Calculated properties

compound	space group	method	result
Ir2 Nb1	I4/mmm	BLYP	unit cell volume (Z = 2) 100.5 Å³
portlandite (hydrated lime)	-	PET-MAD (a learned potential that was trained on r2SCAN), at its own relaxed structure and not DFT's	volume of the conventional unit cell (Z = 1) 54.05 Å³
epsilon-Hf₃N₂	-	r2SCAN	unit cell volume (hexagonal axes) 207.9 Å³; number of atoms in the cell 15; volume per atom 13.86 Å³
In6 Mn1 Zr3	Pm	r2SCAN	cell volume V 216.2 Å³; number of atoms in the cell 10; volume per atom 21.62 Å³
potassium hexachlorotantalate(IV)	Fm-3m	MACE-MPA-0 (machine-learned potential)	cell volume 1046 Å³; number of formula units Z 4
Bi2 Ge1 Mg1	P-4m2	r2SCAN+rVV10	unit cell volume (16 atoms) 451.7 Å³
C2 Ge2 Pb3 Sn1	Pmm2	r2SCAN	unit cell volume (Z = 1) 193.8 Å³; volume per atom 24.22 Å³
Ag1 Te3	Im-3m	PBEsol	volume of the conventional unit cell 216.6 Å³; number of atoms in the cell 8
strontium hydroxide	Pnma	r2SCAN	conventional cell volume (20 atoms) 232.4 Å³
CaMg2Au2	I4/mmm	rMS-RPBEl	unit-cell volume 229.1 Å³; number of formula units Z 2; volume per atom 22.91 Å³
Br2 Ce1 O1	P6₃/mmc	HSE06+D3	conventional cell volume 178.3 Å³; number of atoms in the cell 8
Cd8 S7 Se1	P3m1	PBEsol+D3(BJ)	volume of the unit cell 396.7 Å³; number of formula units Z 1
cubic diamond (carbon)	-	LDA	unit cell volume 44.57 Å³; number of atoms in the cell 8
Hf1 S1 Te5 Zr2	Cm	r2SCAN+D3(BJ)	unit cell volume 535.6 Å³; number of formula units Z 2
Ir2 Mg1 Ta1	P4/mmm	mBEEF	volume of the conventional unit cell 60.60 Å³; number of formula units Z 1
ordered Sn₀.₅Ge₀.₂₅Si₀.₂₅O₂	C2	PBEsol	cell volume V 379.4 Å³; number of atoms in the cell 24; volume per atom 15.81 Å³
Ag3 O4 Pd1 Y1	C2/c	r2SCAN	conventional cell volume 496.8 Å³; number of atoms in the cell 36; volume per atom 13.80 Å³
B1 Ga2 P3	P3m1	r2SCAN	conventional cell volume (6 atoms) 104.1 Å³
I7 Ta3 Te1	P3m1	vdW-DF-cx	conventional cell volume (11 atoms) 341.9 Å³
Cl6 Cr1 Cu2	R3	optPBE-vdW	unit cell volume (hexagonal axes, 27 atoms) 599.5 Å³
Cu1 In2 Pd1	Fm-3m	r2SCAN	conventional cell volume (Z = 4) 273.2 Å³
ScInN2	P4/mmm	LAK	volume of the conventional unit cell 49.42 Å³; number of formula units Z 1
As2 Ge2 Sn5 Te10	R-3m	r2SCAN+rVV10	unit cell volume (hexagonal axes) 1674 Å³; number of atoms in the cell 57; volume per atom 29.37 Å³
Cr4(P4O13)(PO4)(P2O7)	P-1	r2SCAN+U	unit cell volume 849.8 Å³; number of atoms in the cell 70
B1 Ga1 P2	P-4m2	r2SCAN	unit cell volume 62.58 Å³; number of formula units Z 1
cobalt arsenic sulfide	Pmn2₁	r2SCAN	unit cell volume 88.14 Å³; number of formula units Z 2
Pt1 S1 Se3 Sn1	P3m1	r2SCAN+D3(BJ)	cell volume V 137.4 Å³; number of atoms in the cell 6
scandium sesquisulfide	C2/m	SevenNet-0+D3(BJ) (machine-learned potential)	conventional cell volume (20 atoms) 407.8 Å³; volume per atom 20.39 Å³
Al1 Hf4 P1	I422	PBEsol	unit cell volume (12 atoms) 220.1 Å³
Nb7Cu	I4/mmm	vdW-DF3-opt1	volume of the conventional unit cell 271.7 Å³; number of formula units Z 2
Ag2 Hf1 Mg1 O4	P2/m	r2SCAN	volume of the unit cell 108.4 Å³; number of formula units Z 1
Cl5 In1 Mn1 Pb1	C2/c	r2SCAN+U+rVV10	unit cell volume (32 atoms) 984.6 Å³